{"formula": "CuAu2GeTe4", "sg": "I-4", "xc": "r2SCAN+rVV10", "second-order elastic constant C11 [GPa]": 76.2, "second-order elastic constant C12 [GPa]": 55.9, "second-order elastic constant C13 [GPa]": 54.9, "second-order elastic constant C33 [GPa]": 71.0, "second-order elastic constant C44 [GPa]": 23.1, "second-order elastic constant C66 [GPa]": 24.8}